GGA-PBEsol run on orthorhombic Mg2La3In (Cmmm) finished: a-axis length = 5.484 angstrom, unit-cell parameter b = 16.52 angstrom, c-axis length = 3.932 angstrom, density ρ = 5.408 g/cm3, mean distance to the closest neighbouring atom = 3.360 angstrom
r2SCAN+rVV10 run on amorphous La90Zr10 oxide (remark: a learned potential made the glass) finished: mean Born charge of La = 4.05 e, mean Born charge of O = -2.67 e, mean Born charge of Zr = 4.97 e
HSE06+D3(BJ) run on Ta2Se (P4/nmm), -2.4% uniaxial strain along [110], other dimensions held finished: density of states within about 0.2 eV of the Fermi energy = 0.377 states/eV per atom, strain energy Es = 12.58 meV atom⁻¹, uniaxial tensile stress (negative in compression) = -10.26 GPa
r2SCAN with HSE06 band edges run on orthorhombic Ba2VN3 (Cmce), vanadium self-interstitial (remark: further charges may be stable) finished: 0–0 transition energy for hole capture starting from charge state +2 = 1.23 eV, Franck–Condon relaxation energy on hole trapping by the +2 charge state = 0.45 eV, avg. phonon energy (h⁺ capture at q = +2) = 71 meV, lower limit on the Huang–Rhys factor for hole capture by a center of charge +2 = 6.4, emission peak energy for radiative hole capture in charge state +2 = 0.78 eV
r2SCAN meta-GGA run on orthorhombic Y2Zn3Sn3 (Pmmm) finished: elastic tensor component C11 = 111 GPa, elastic tensor component C12 = 48.3 GPa, elastic tensor component C13 = 52.9 GPa, elastic tensor component C22 = 103 GPa, elastic tensor component C23 = 39.6 GPa, elastic tensor component C33 = 109 GPa
r2SCAN meta-GGA run on NaLaTi2O6 (Pmn21) finished: minimum titanium–oxygen bond distance d_min = 1.90 angstrom, minimum sodium–oxygen bond distance d_min = 2.39 angstrom, minimum lanthanum–oxygen bond distance d_min = 2.45 angstrom
r2SCAN+rVV10 run on AgGeTeS (Cm) finished: mean atomic volume = 24.9 Å3/atom
an optimally tuned hybrid (PBE-based, with a spin-orbit correction) run on monoclinic AgCdInS3 (P2_1) finished: min. direct gap minus Eg (optimally tuned hybrid DFT) = 0.00 eV
r2SCAN shifted to the HSE06 gap run on cubic CsK2IrH6 (Fm-3m) finished: threshold energy for direct absorption of 10 per micrometer = 5.16 eV, α at 589 nm (direct transitions only) = 0.00 per μm, theoretical maximum power conversion efficiency of a 0.5 μm thick solar cell from direct absorption = 0.0 %
r2SCAN meta-GGA run on chlorargyrite (silver chloride) finished: ΔHf = -0.64 eV/atom [lab value: formation enthalpy -127 kJ/mol (cubic, 298 K)]
r2SCAN+rVV10 run on tetragonal Tl4CdI6 (P4/mnc) finished: minimum cadmium–iodine bond distance d_min = 2.85 angstrom, minimum thallium–iodine bond distance d_min = 3.45 angstrom
DFT-LDA run on monoclinic MgGaAs(100) surface (C2), 14.8 Å thick layer (remark: doubtful: it includes the strain energy of another functional's geometry) finished: surface energy σ = 0.66 J/m2